Calculated properties

Within r2SCAN meta-GGA, Sc4AsO2 (Cccm) is found to have an E above hull of 110 meV/atom, a cohesion energy of 5.72 eV atom⁻¹, a DOS at E_F of 0.47 per eV per atom, a bare Sommerfeld coefficient of 7.70 mJ/(mol K²) and a mass density of 3.81 g/cc. BaNa4Cl6 (Cmcm) was studied in r2SCAN+rVV10, where its S_vib(50 K) equals 45 J/(mol K), its S_vib(100 K) equals 144 J/(mol K), its S_vib(200 K) equals 300 J/(mol K), its S_vib(298 K) equals 403 J/(mol K), its S_vib(600 K) equals 590 J/(mol K) and its S_vib(1000 K) equals 729 J/(mol K). Within PBEsol+DMFT, Ni4CaSb2 (I4/mcm) is found to have a Sommerfeld coefficient γ of 12.999 mJ/(mol K²). Within r2SCAN meta-GGA, Al4Co5V (P4/mmm) is found to have an E above hull of 39 meV/atom, a cohesion energy of 4.73 eV atom⁻¹, a DOS at E_F of 0.46 per eV per atom, a bare Sommerfeld coefficient of 10.9 mJ/(mol K²) and a mass density of 6.51 g/cc. ZrTe4 (P4/mcc) was studied in GGA-PBEsol, where its lowest zone-center optical phonon frequency (negative if imaginary) equals 62.36 cm-1, its orientation-averaged linear thermal expansion coefficient α_L(300 K) equals 12.46 ×10⁻⁶ K⁻¹, its average Grüneisen parameter at 300 K equals 0.829, its heat capacity at 300 K under constant pressure equals 123.15 J/(mol K) and its absolute entropy at 298.15 K equals 211.65 J/(mol K). Within r2SCAN meta-GGA, FeSn (Fe → Ni substitution at 5 of 12 Fe sites) (remark: it fails the test of stability) is found to have a relative volume change upon formation from the pure elements of -8.01 %, a heat of formation (ΔH_form) of -0.0593 eV/atom and an E(compound) − E(competing phases) of 0.060 eV/atom. Ga2TiZr2 (P4/mbm) was studied in r2SCAN meta-GGA, where its E above hull equals 4 meV/atom, its cohesion energy equals 4.96 eV atom⁻¹, its DOS at E_F equals 0.65 per eV per atom, its bare Sommerfeld coefficient equals 7.60 mJ/(mol K²) and its mass density equals 6.46 g/cc. Fe71Ta8B21 glass (at.%) was studied in r2SCAN meta-GGA (remark: a learned potential made the glass), where its S_vib(300 K) equals 3.08 k_B per atom and its ZPVE equals 48.9 meV/atom. Within r2SCAN+rVV10, amorphous As17Sb13Te26Se44 (at.%) (remark: a learned potential made the glass) is found to have a S_vib(300 K) of 5.52 k_B per atom and a ZPVE of 21.7 meV/atom. Within r2SCAN meta-GGA, Sc4Ir2Ga (R-3m) is found to have an E above hull of 21 meV/atom, a cohesion energy of 5.62 eV atom⁻¹, a DOS at E_F of 0.50 per eV per atom, a bare Sommerfeld coefficient of 8.19 mJ/(mol K²), a mass density of 7.88 g/cc and a formation energy with SOC of -0.867 eV atom⁻¹. Pd4Mg8Sr (I4/mmm) was studied in r2SCAN meta-GGA, where its E above hull equals 39 meV/atom, its cohesion energy equals 2.92 eV atom⁻¹, its DOS at E_F equals 0.40 per eV per atom, its bare Sommerfeld coefficient equals 12.3 mJ/(mol K²) and its mass density equals 4.60 g/cc. Within r2SCAN meta-GGA, Al2Rh2Y (P4/nmm) is found to have an E above hull of 69 meV/atom, a cohesion energy of 5.41 eV atom⁻¹, a DOS at E_F of 0.49 per eV per atom, a bare Sommerfeld coefficient of 5.75 mJ/(mol K²) and a mass density of 6.54 g/cc. Within PBEsol+DMFT, ZnCoV4 (P4/mmm) is found to have a Sommerfeld coefficient γ of 24.618 mJ/(mol K²). Within r2SCAN, harmonic, Pb2Zr6O (P4/mnc) is found to have an upper-to-lower edge frequency ratio of the lowest phonon band gap (r2SCAN, 1 if no gap) of 1.31, a ZPVE (r²SCAN) of 29.6 meV/atom and a r2SCAN vibrational entropy at 298 K of 323.1 J/(mol K). Ba2HfIrO6 (R-3m) was studied in r2SCAN meta-GGA, where its E above hull equals 69 meV/atom, its cohesion energy equals 6.15 eV atom⁻¹, its DOS at E_F equals 0.34 per eV per atom, its bare Sommerfeld coefficient equals 8.1 mJ/(mol K²), its mass density equals 8.51 g/cc and its formation energy with SOC equals -2.704 eV atom⁻¹. Within r2SCAN meta-GGA, Ag5Pd6Te (Immm) is found to have an E above hull of 0.0 meV/atom, a cohesion energy of 3.58 eV atom⁻¹, a DOS at E_F of 0.29 per eV per atom, a bare Sommerfeld coefficient of 8.3 mJ/(mol K²), a mass density of 10.94 g/cc and a formation energy with SOC of -0.140 eV atom⁻¹.